Computed values

sulfur dioxide (SO₂) in Aea2, no. 41 | DFT-LDA | unit cell volume 176.7 Å³ | number of formula units Z 4
Ti3Mg2 in R-3m | TM | unit cell volume (hexagonal axes) 276.1 Å³ | number of atoms in the cell 15
B20 iron monosilicide | r²SCAN | unit cell volume (Z = 4) 87.84 Å³ | volume per atom 10.98 Å³
ScCd3 in P63/mmc | GGA-PBEsol | unit cell volume (8 atoms) 163.7 Å³